At the DD-r2SCANH level, As on the N site (site 1 of 2) in β-NaFeO2-type MgSiN2 (1 in 16) shows a calculated widest gap near the Fermi level of 5.127 eV and a calculated gap between filled and empty levels of 5.127 eV. Experiment gives undoped MgSiN2 (Pna21) a band gap of 5.6 eV (X-ray emission and absorption).